First-principles data

DFT (r2SCAN) predicts that GaTa3Se6 (P6322) has a ΔHf of -0.84 eV atom⁻¹.
optB88-vdW gives AgZn2GaSe4 (I-42m) (remark: doubtful: it includes the strain energy of another functional's geometry) a ΔHf of -0.56 eV atom⁻¹.
DFT (r2SCAN) predicts that SrNiS2 (P4/nmm) has a ΔHf of -1.38 eV atom⁻¹.
DFT (r2SCAN) gives BaCuZn2 (R-3m) a ΔHf of -0.18 eV atom⁻¹.
DFT (r2SCAN) predicts that La15Mg4In (P4/mmm) has a ΔHf of -0.10 eV atom⁻¹.
LAK predicts that AuAl (P6_3/mmc) has a ΔHf of -0.19 eV atom⁻¹. Experiment gives AuAl (phase not stated) a formation enthalpy of -18.5 kcal/mol (298 K).
DFT (r2SCAN) predicts that TaNb2Si3Ge3 (C2) has a ΔHf of -0.38 eV atom⁻¹.
DFT (r2SCAN) predicts that MgCuZn (Imma) has a ΔHf of -0.21 eV atom⁻¹.